Simulation summary

Task: estimate the r²SCAN result for NdScGe in I4/mmm, tetragonal.
Answer: rms atomic displacement of neodymium per Cartesian direction at 298 K 0.082 Å, rms atomic displacement of scandium per Cartesian direction at 298 K 0.094 Å and rms atomic displacement of germanium per Cartesian direction at 298 K 0.084 Å

Q: What does r²SCAN give for ZrSe2 in P21/m, monoclinic?
A: The rms atomic displacement of zirconium per Cartesian direction at 298 K is 0.088 Å and the rms atomic displacement of selenium per Cartesian direction at 298 K is 0.090 Å.

Task: estimate the r²SCAN result for SnV4S8 in F-43m, cubic.
Answer: rms atomic displacement of tin per Cartesian direction at 298 K 0.079 Å, rms atomic displacement of vanadium per Cartesian direction at 298 K 0.084 Å and rms atomic displacement of sulfur per Cartesian direction at 298 K 0.086 Å